At the r2SCAN+U level, Mn1 O8 Ta1 Zr2 [C2/m, monoclinic] shows a Mn local moment of 3.42 μB.
At the r2SCAN with HSE06 band edges level, Li on Ca's site in CaTa2O(P4O13)(P2O7) [C2/m] (remark: further charges may be stable) shows a full width at half maximum of the emission band at 300 K for electron capture at charge 0 of 0.92 eV.
According to r²SCAN, Ba1 Ga12 Rh6 [R-3m, rhombohedral] has a mean Bader basin volume V_Bader of Ba of 26.6 Å3, a mean Bader basin volume V_Bader of Rh of 19.5 Å3 and a mean Bader basin volume V_Bader of Ga of 15.0 Å3.
At the r²SCAN level, Ta3Zn3C [Fd-3m] shows a color coordinate L* of 76, a colour parameter a* of 1, a b* value of 2 and a chroma in the CIE L*a*b* colour space of 2.
At the r2SCAN+U+rVV10 level, Br6 Cl1 S1 Ti3 [P3m1, trigonal] shows a m* of holes parallel to the (001) plane of 11 m0.
At the r²SCAN level, In1 S5 Sr2 Zr1 [Cmc2₁, orthorhombic] shows a crystal density of 4.23 g/cm^3.
According to r2SCAN+rVV10, Y6BiP2Te3 [C2/m] has an unscreened intraband plasma energy of 2.50 eV, a minimum unscreened plasma energy over polarizations of 2.01 eV, a ħω of the lowest plasmon of 15.94 eV, a percentage of solar radiation absorbed by an opaque slab of 62 %, a daylight transmittance of a 10 nm film of 52 % and a spectral width of the hyperbolic regime of 0.14 eV.
At the r²SCAN level, Au2 Cu1 [C2/m, monoclinic] shows a N(EF) including spin-orbit coupling of 0.27 per eV per atom.
At the r²SCAN level, Cu2 La1 Sn3 [P6/mmm, hexagonal] shows a ΔHf of -0.20 eV atom⁻¹.
At the r2SCAN+rVV10 level, La5 Sb1 Se4 [Immm, orthorhombic] shows a reflectivity (450 nm) of 20 %, a reflectivity (550 nm) of 23 %, a reflectivity (633 nm) of 18 % and a reflectivity (650 nm) of 17 %.
At the r²SCAN level, Ag1 Cu4 Ni3 [Pmm2, orthorhombic] shows a volume of 11.8 Å^3/atom.
At the r²SCAN level, Cu8 Ni4 Sc1 [I4/mmm, tetragonal] shows an interband contribution to ε2 at 0.5 eV of 121, an interband contribution to ε2 at 0.75 eV of 56, an interband contribution to ε2 at 1 eV of 32, an interband contribution to ε2 at 1.25 eV of 29, an interband contribution to ε2 at 1.5 eV of 23 and an interband contribution to ε2 at 2 eV of 21.
At the r2SCAN+rVV10 level, the Ta₂MoS₆ homobilayer shows a normal stiffness of 79.5 GPa/nm, an interfacial shear stiffness of 20.6 GPa/nm and a vertical separation Δz from the lower layer's top atom to the upper layer's bottom atom of 3.014 Å.
According to r²SCAN, Ta1 Zn8 Zr3 [R3m, rhombohedral] has a volume dependence of the magnetic moment, ∂ln m/∂ln V of 0.70 and a bulk modulus of elasticity of 125 GPa.
At the r2SCAN+rVV10 level, I6 Rb1 Sn1 Tm1 [P312, trigonal] shows an effective mass of electrons in the (001) plane of 1.7 m0 and a conduction-band effective mass along c of 2.6 m0.
At the r2SCAN + SOC level, Cr1 Na1 S4 Sn1 [Pm, monoclinic] shows a magnetocrystalline anisotropy K of 0.0029 MJ/m³ and a MCA energy of 0.0028 meV per magnetic atom.
According to SevenNet-0 (machine-learned potential), Ni1 Pd1 Si2 Zr1 [I-4m2, tetragonal] has a volume of 15.0 Å^3/atom.
At the HSE06 + SOC level, Hg0.3125Mg0.6875Se0.125Te0.875/CdS0.1875Te0.8125 on Zn0.25Mg0.75Te(001) shows a conduction band step from Hg₀.₃₁₂₅Mg₀.₆₈₇₅Se₀.₁₂₅Te₀.₈₇₅ to CdS₀.₁₈₇₅Te₀.₈₁₂₅ of -0.209 eV, a valence band step from CdS₀.₁₈₇₅Te₀.₈₁₂₅ to Hg₀.₃₁₂₅Mg₀.₆₈₇₅Se₀.₁₂₅Te₀.₈₇₅ of -0.175 eV, a calculated energy gap of Hg₀.₃₁₂₅Mg₀.₆₈₇₅Se₀.₁₂₅Te₀.₈₇₅ of 1.561 eV and a calculated energy gap of CdS₀.₁₈₇₅Te₀.₈₁₂₅ of 1.176 eV.
According to rev-vdW-DF2, Ti4WIn3 [P4/mmm] has a density of states N(E) averaged over approximately EF ± 0.2 eV of 0.825 states/eV per atom.
According to r²SCAN, Al3 Cu2 Hf2 Ni1 Sc1 [Amm2, orthorhombic] has a 3d-projected electron count per Sc site in the occupied bands of 1.8, a scandium 3d band centre (filled states only, Fermi level at zero) of -1.80 eV, a 5d-projected electron count per Hf site in the occupied bands of 3.1, a hafnium 5d band centre (filled states only, Fermi level at zero) of -2.09 eV, a 3d-projected electron count per Ni site in the occupied bands of 8.9 and a nickel 3d band centre (filled states only, Fermi level at zero) of -2.34 eV.
According to HSE06 + SOC, n-type conduction in Ca1 O3 Sr2 [P-3m1, trigonal] has a max. power factor/τ (T = 300 K) of 11 ×10¹⁰ W/(m K² s), a max. power factor/τ (T = 600 K) of 30 ×10¹⁰ W/(m K² s) and a max. power factor/τ (T = 900 K) of 53 ×10¹⁰ W/(m K² s).
According to r2SCAN+rVV10, Hf1 Ru1 Te1 [F-43m, cubic] has a bulk elastic modulus of 162 GPa.
According to r²SCAN, F6 Fr1 Se1 [R-3m, rhombohedral] has a m* of holes parallel to the (001) plane of 23 m0 and a hole mass parallel to the c-axis of 26 m0.
At the r2SCAN+U+rVV10 level, Co5 Mg1 Mn1 O12 [P1, triclinic] shows a mean Bader basin volume V_Bader of Mg of 4.8 Å3, a mean Bader basin volume V_Bader of Co of 6.9 Å3, a mean Bader basin volume V_Bader of Mn of 6.6 Å3 and a mean Bader basin volume V_Bader of O of 11.8 Å3.
According to r2SCAN+rVV10, P-4m2 Si3Ge(110) [diamond structure (100)] on P42/nmc ZrO2(001) has a smallest cross-interface atomic separation of 1.74 Å and an interface dipole potential of 0.64 eV.
At the r²SCAN level, ScCu4Ga2 [R-3m] shows a 3d-projected electron count per Sc site in the occupied bands of 1.9, a scandium 3d band centre (filled states only, Fermi level at zero) of -1.82 eV, a 3d-projected electron count per Cu site in the occupied bands of 9.7, a copper 3d band centre (filled states only, Fermi level at zero) of -3.32 eV, a 4s-projected electron count per Ga site in the occupied bands of 1.4 and a gallium 4s band centre (filled states only, Fermi level at zero) of -6.84 eV.
At the r²SCAN level, Au1 Ir1 Se2 [R-3m, rhombohedral] shows a K/G of 3.43, a longitudinal speed of sound of 3.80 km/s, a transverse sound velocity of 1.74 km/s, an average sound velocity of 1.96 km/s, a Debye temp. of 208 K and a minimum phonon thermal conductivity of 0.51 W/m·K.
According to GGA-PBEsol, Au1 Mo1 Zn1 [P4mm, tetragonal] (remark: without LO-TO splitting) has a highest Γ-point phonon frequency of 226 cm-1.
According to r2SCAN+rVV10, Hf1 La2 O4 [Pbam, orthorhombic] has a magnetic moment of 0.00 μ_B/atom.
According to r²SCAN, Fe1 Nb1 Pd4 [Pmmm, orthorhombic] has a magnetic moment of 0.00 μ_B/atom.
At the r2SCAN+U level, Cr1 Cs1 F6 Mg1 [P312, trigonal] shows an absolute value of the nuclear quadrupole coupling constant of magnesium of 2.65 MHz, a highest ν_NQR(Mg) of 0.796 MHz, a principal component of the electric field gradient at the chromium site of 0.75 ×10²¹ V/m², a (Vxx − Vyy)/Vzz at the Cr site of 0.00, an absolute value of the nuclear quadrupole coupling constant of chromium of 2.72 MHz and a highest ν_NQR(Cr) of 1.36 MHz.
At the r²SCAN level, F1 S1 Sr1 [C2/m, monoclinic] shows an effective mass of holes in the b direction of 1.4 m0, a hole mass 2° off the bc-plane normal of 5.0 m0 and a hole band mass in a direction inclined at 2° to [001] of 12 m0.